{"compound": "PtSm2BaO5", "space_group": "P4/mbm", "method": "DFT-HSE06", "remark": "4f levels left out", "calculated band gap [eV]": 3.89}
{"compound": "YTlO2Br2", "space_group": "P2_1/m", "method": "r2SCAN+rVV10", "calculated band gap [eV]": 1.81}